DFT results

Q: What does HSE give for Ba5Mo2O10 (space group Cc)?
A: The max. abs. magnetic moment per Mo atom (within atomic spheres) is 0.43 μB.

Task: estimate the r²SCAN with HSE06 band edges result for Zr on Tm's site in Tm2Ti2O7 (space group Fd-3m) (in the growth that favours it most).
Answer: formation energy in the +1 charge state with the Fermi level at the valence band maximum -2.69 eV and formation energy in the -1 charge state with the Fermi level at the valence band maximum 4.55 eV

Q: What does r²SCAN+rVV10 and HSE06 give for BaCaMnSe3 (space group Cmcm)?
A: The high-frequency dielectric constant is 5.28, the ionic part of the relative permittivity is 6.03, the n is 2.30, the refractive index anisotropy (Δn) is 0.068, the sub-bandgap reflectance is 0.155 and the electronic part of the polarisability (α_el) is 23.1 Å³ per formula unit.

Q: What does r²SCAN give for Mg2TaPd3Sb3 (space group Cc)?
A: The energy offset between the first and second valence bands is 0.04 eV.

Q: What does r²SCAN give for Hf2Nb4C3As3 (space group C2/c)?
A: The bulk resistivity times mean free path along the axis where the product is largest is 30.6 ×10⁻¹⁶ Ω m².

Q: What does r²SCAN give for SrMg2InSn (space group I4mm)?
A: The ρ_ph(300 K) in the ab plane is 11.74 μΩ cm, the ρ_ph(300 K) along c is 30.11 μΩ cm, the dimensionless electron–phonon coupling λ_el-ph is 0.206 and the mean free path of electrons at 300 K is 19.05 nm.

Task: estimate the r²SCAN result for Sc2FePd (space group P4/mmm).
Answer: near-Fermi-level density of states (DOS, window half-width ≈ 0.4 eV) 0.329 states/eV per atom and frequency of the highest optical mode at Γ in the computed cell 331.4 cm⁻¹

Q: What does r²SCAN+rVV10 give for CsRbK2OI2 (space group I4mm)?
A: The electron effective mass in the ab plane is 0.36 m_0 and the c-axis electron effective mass is 0.39 m_0.

Task: estimate the r²SCAN+rVV10 result for trigonal CaMg2Sb2(10-11) deposited on hexagonal CaAgAs(10-10).
Answer: interface separation energy 1.04 J m-2, minimum interfacial distance 2.54 angstrom and interfacial dipole energy -0.822 eV

Q: What does r²SCAN give for ErPdSn (space group Pnma)?
A: The interband imaginary permittivity ε″ at 3 eV is 9.8 and the interband imaginary permittivity ε″ at 5 eV is 8.8.

Q: What does r²SCAN give for YMg2Ag4Zn (space group R-3m)?
A: The real permittivity ε′ at 633 nm is -10 and the imaginary part of the dielectric function at 633 nm is 10.

Task: estimate the SevenNet-l3i5 (machine-learned potential) result for Sc6Se5S (space group C2/m).
Answer: mean atomic volume 20.2 Å³/atom

Task: estimate the a model fitted to full electron-phonon transport (PBEsol, on bands fitted to HSE06's) result for AgCuGa2O4 (space group P-6m2).
Answer: peak directionally averaged thermoelectric power factor for electrons, predicted by a model fit to full matrix elements 7.0 μW/(cm K²)

Q: What does r²SCAN give for lanthanum ditelluride (space group C2/m) (+1.5% uniaxial deformation along [100], cell otherwise fixed)?
A: The minimum optical phonon frequency ω_min at the Γ point (imaginary modes negative) is 42.29 cm⁻¹.

Task: estimate the GGA-PBEsol result for InFeTa2O8 (space group Cm).
Answer: lowest photon energy hν with α ≥ 10 μm⁻¹ 2.236 eV and RI at 193 nm 1.940

Q: What does r²SCAN shifted to the HSE06 gap + SOC give for Sr3CaPo4 (space group Cmmm)?
A: The calculated offset of the absorption onset above the band gap is 0.63 eV, the threshold energy for direct absorption of 10 per micrometer is 2.55 eV, the linear absorption coefficient (direct transitions, 589 nm) is 1.8 per μm and the ideal solar cell efficiency η (thickness L = 0.5 μm, direct absorption) is 15.0 %.